* intermetallic NiAgIr6 (space group #123): PET-OMat-S (machine-learned potential) (remark: without LO-TO splitting) highest-frequency Γ mode without LO–TO splitting 207 cm-1
* nickel manganese telluride NiMnTe2 (space group #14): r2SCAN+rVV10 EFG tensor eigenvalue Vzz for Ni 2.25 ×10²¹ V/m², Ni-site field-gradient asymmetry parameter 0.45, magnitude of the Ni quadrupole coupling constant 8.80 MHz, highest pure quadrupole resonance frequency of nickel 4.55 MHz, EFG tensor eigenvalue Vzz for Mn 2.93 ×10²¹ V/m², Mn-site field-gradient asymmetry parameter 0.35
* Pd3B/AlGaAs2(110): r²SCAN interface energy E_int 0.39 J/m2
* SbTe3 (space group #123): r2SCAN+rVV10 DOS at the Fermi level (SOC included) 0.56 per eV per atom
* barium magnesium germanide BaMg4Ge3 (space group #123), n-type carriers: HSE06 + SOC largest ratio of power factor to scattering time at 600 K 13 ×10¹⁰ W/(m K² s), largest ratio of power factor to scattering time at 900 K 26 ×10¹⁰ W/(m K² s)
* (001)-oriented intermetallic FeNiAl5 surface (space group #63), NM calculation: r²SCAN vacuum work function 3.78 eV
* intermetallic Sc2Ni9In (space group #166): r²SCAN formation energy per atom -0.27 eV atom⁻¹
* Ni2InSbO6 (space group #146), at a temperature of 300 K: r2SCAN+U phonon thermal conductivity along the a axis 13 W/m·K, b-axis lattice thermal conductivity 13 W/m·K, lattice thermal conductivity along the c axis 14 W/m·K
* copper zinc aluminum sulfide CuZn2AlS4 (space group #121), n-type carriers: HSE06 + SOC Seebeck coefficient (1e+18 cm⁻³ doping, 300 K) -302 μV K⁻¹, Seebeck coefficient (1e+19 cm⁻³ doping, 300 K) -127 μV K⁻¹, Seebeck coefficient (1e+20 cm⁻³ doping, 300 K) -33 μV K⁻¹
* aluminum zirconium oxide Al2ZrO5 (space group #59): AFQMC on cohesion (with the RPA's size correction) AFQMC cohesive energy 6.77 eV atom⁻¹, correlation fraction of the cohesive energy (E_coh^corr/E_coh) 30 %
* scandium rhodium indium boride Sc2Rh5InB2 (space group #127): r²SCAN volume 13.8 Å³ per atom
* intermetallic Ir4PdPt3 (space group #139): HSE06 wavenumber of the lowest-lying optical phonon at the Brillouin zone centre (negative if imaginary) 72.96 cm-1
* palladium boride Pd5B (space group #14): r²SCAN elastic tensor component C11 238 GPa, elastic tensor component C12 148 GPa, elastic tensor component C13 142 GPa, elastic tensor component C22 223 GPa, elastic tensor component C23 144 GPa, elastic tensor component C33 229 GPa
* strontium iridium palladium germanide SrIrPdGe2 (space group #119): r²SCAN minimum Ir–Ge interatomic distance 2.49 Å, minimum Pd–Ge interatomic distance 2.49 Å, minimum Sr–Ge interatomic distance 3.32 Å
* K4Hf2(O2)F10 (space group Pnnm): r2SCAN+rVV10 net magnetization 0.00 μB/atom
* AgBrF3 (space group #1): HSE06 maximum magnitude of the atomic-sphere moment μ(Ag) 0.48 μ_B
* SiTe (space group #216): LDA volume 32.3 Å³ per atom
* MgFe2NiC (space group P4/mmm): r²SCAN ε2 at 0.5 eV excluding the intraband (Drude) term 61, ε2 at 0.75 eV excluding the intraband (Drude) term 44, ε2 at 1 eV excluding the intraband (Drude) term 34, ε2 at 1.25 eV excluding the intraband (Drude) term 18, ε2 at 1.5 eV excluding the intraband (Drude) term 14, ε2 at 2 eV excluding the intraband (Drude) term 14
* intermetallic CaLaCuAu (space group #216): r²SCAN (remark: metallic, and in good metals electrons carry most of the heat) Wiedemann–Franz estimate of κe at T = 300 K 25 W/m·K, ratio of bulk to shear moduli (K/G) 2.56, speed of longitudinal sound waves 3.48 km s⁻¹, shear-wave speed cs 1.76 km s⁻¹, average acoustic velocity 1.97 km s⁻¹, θ_Debye 203 K, glass limit of κ_lat 0.47 W/m·K
* magnesium lanthanum thallium nitride MgLa2TlN (space group #123): r²SCAN volume 24.0 Å³ per atom
* yttrium rhodium phosphide YRh6P4 (space group #187): r²SCAN minimum Rh–P interatomic distance 2.32 Å, minimum Y–P interatomic distance 2.94 Å
* intermetallic ZrRu2Zn (space group #123): r²SCAN Curie point Tc 111 K, magnetic ordering temperature in the mean-field approximation 135 K, Curie-Weiss temperature θCW 135 K, spin-wave bandwidth 398 meV
* zirconium tantalum carbide Zr3TaC4 (space group #221): r²SCAN ε2 at 3 eV excluding the intraband (Drude) term 12, ε2 at 5 eV excluding the intraband (Drude) term 12
* elpasolite Cs2NaBiF6 (space group Fm-3m): r²SCAN ε∞ 2.40, ε0 − ε∞ 6.28, optical index n 1.55, birefringence δ 0.000, reflectance R (hν < Eg) 0.047, electronic polarizability 14.6 Å³ per formula unit